Q: What does HSE give for La₂PdCu in Amm2?
A: The softest optical mode frequency at q = 0 (negative if unstable) is 75.15 cm⁻¹.

Q: What does HSE give for MnP-type NiSi in Pnma (-1% biaxial strain in the (100) plane)?
A: The softest optical mode frequency at q = 0 (negative if unstable) is 163.2 cm⁻¹.

Task: estimate the rVV10 result for Hf₂TiS₅Se in Cm (+4.5% uniaxial strain along [100]).
Answer: softest optical mode frequency at q = 0 (negative if unstable) -98.45 cm⁻¹

Task: estimate the SevenNet-l3i5 (machine-learned potential) result for LiAcPb₂Se₄ in I4/mmm.
Answer: softest optical mode frequency at q = 0 (negative if unstable) -81.65 cm⁻¹

Task: estimate the r²SCAN result for BAl₃N₂P₂ in P3m1.
Answer: softest optical mode frequency at q = 0 (negative if unstable) -369.6 cm⁻¹

Q: What does GGA-PBEsol give for ordered Cs₀.₅Rb₀.₅InI₃ in Cm?
A: The softest optical mode frequency at q = 0 (negative if unstable) is 15.13 cm⁻¹, the one-third of the trace of the high-frequency dielectric tensor is 3.534 and the directionally averaged long-wavelength refractive index is 1.880.

Task: estimate the PET-OMAD-S (machine-learned potential) result for PdAuIn in I4mm.
Answer: softest optical mode frequency at q = 0 (negative if unstable) 110.5 cm⁻¹

Task: estimate the SevenNet-0 (machine-learned potential) result for BaPdBiO6 in P312.
Answer: softest optical mode frequency at q = 0 (negative if unstable) 87.80 cm⁻¹

Q: What does GGA-PBEsol give for FrCs3Br4 in Cmmm (-2.25% biaxial strain in the (010) plane)?
A: The softest optical mode frequency at q = 0 (negative if unstable) is 22.14 cm⁻¹, the one-third of the trace of the high-frequency dielectric tensor is 2.746 and the directionally averaged long-wavelength refractive index is 1.657.

Task: estimate the r²SCAN result for CV2 in P-3m1 (+1% uniaxial strain along [0001]).
Answer: softest optical mode frequency at q = 0 (negative if unstable) 215.8 cm⁻¹

Task: estimate the GGA-PBEsol result for ThCr2Si2-type SmIr₂Si₂.
Answer: softest optical mode frequency at q = 0 (negative if unstable) 113.2 cm⁻¹

Task: estimate the CHGNet 0.3.0 (machine-learned potential) result for ordered Cd₀.₅Hg₀.₅S in P4̄m2 (at 2 GPa).
Answer: softest optical mode frequency at q = 0 (negative if unstable) 30.94 cm⁻¹